First-principles data

Mg2CuGe2 [C2/m] by DFT-r2SCAN → density of states at the Fermi level 0.24 per eV per atom
MgCo2Si [P4/mmm] by DFT-r2SCAN → density of states at the Fermi level 0.23 per eV per atom
tetragonal CGa$_{2}$Ru$_{2}$Y [P4/mmm] by DFT-r2SCAN → density of states at the Fermi level 0.51 per eV per atom
monoclinic Co$_{3}$EuO$_{6}$ [C2/m] by r²SCAN+U → density of states at the Fermi level 0.22 per eV per atom
triclinic PdSeTe$_{2}$ [P$\bar{1}$] by r²SCAN+rVV10 → density of states at the Fermi level 0.31 per eV per atom
orthorhombic AuIn$_{4}$S$_{3}$ [Pmmn] by r²SCAN+rVV10 → density of states at the Fermi level 0.22 per eV per atom
rhombohedral Au$_{2}$Ba$_{3}$Pt$_{7}$ [R$\bar{3}$m] by DFT-r2SCAN → density of states at the Fermi level 0.51 per eV per atom
orthorhombic B$_{2}$LaOs$_{2}$ [Fddd] by DFT-r2SCAN → density of states at the Fermi level 0.31 per eV per atom
La2Pd6Si3 [P-62m] by DFT-r2SCAN → density of states at the Fermi level 0.58 per eV per atom
tetragonal Al$_{8}$BaPd$_{4}$ [I4/mmm] by DFT-r2SCAN → density of states at the Fermi level 0.25 per eV per atom
SrMg5Au2 [Immm] by DFT-r2SCAN → density of states at the Fermi level 0.48 per eV per atom
rhombohedral Fe$_{2}$La$_{2}$Ni$_{15}$ [R$\bar{3}$m] by DFT-r2SCAN → density of states at the Fermi level 0.88 per eV per atom
rhombohedral CuFe$_{8}$Zr$_{3}$ [R3m] by DFT-r2SCAN → density of states at the Fermi level 0.70 per eV per atom
hexagonal AlSnZr$_{6}$ [P$\bar{6}$m2] by DFT-r2SCAN → density of states at the Fermi level 0.59 per eV per atom
BaPdGa3 [I4mm] by DFT-r2SCAN → density of states at the Fermi level 0.43 per eV per atom
orthorhombic GaGeSnY$_{2}$ [Pmmn] by DFT-r2SCAN → density of states at the Fermi level 0.44 per eV per atom